formula, symmetry, measured, method, result
RbMgUTe3, P21/m, -, r2SCAN+rVV10 shifted to the HSE06 gap, "refractive index at 589 nm for light polarized at 35° to a 2.12; n (E ∥ b, λ = 589 nm) 2.14; refractive index at 589 nm at 19° to the c axis 2.39"
calcium diphosphate, C2/m, "Ca2P2O7 (phase not stated): refractive index = 1.63 (at 589 nm, in the basal plane)", r2SCAN shifted to the HSE06 gap, "refractive index at 589 nm at 16° to the c axis 1.60; refractive index at 589 nm for light polarized at 27° to a 1.62; n (E ∥ b, λ = 589 nm) 1.63"